{"formula": "Zr4GeSb", "sg": "P4/mcc", "case": "121Sb Mössbauer spectrum", "xc": "r²SCAN", "Sb isomer shift relative to InSb [mm/s]": 1.51, "eQV_zz(Sb) [mm/s]": -11.32, "V_zz at the Sb nucleus [×10²¹ V/m²]": 25.8, "EFG asymmetry (Sb)": 0.00}
{"formula": "Ni2RhSb", "sg": "I-4m2", "case": "121Sb Mössbauer spectrum", "xc": "r²SCAN", "Sb isomer shift relative to InSb [mm/s]": 3.50, "eQV_zz(Sb) [mm/s]": 1.88, "V_zz at the Sb nucleus [×10²¹ V/m²]": -4.28, "EFG asymmetry (Sb)": 0.00}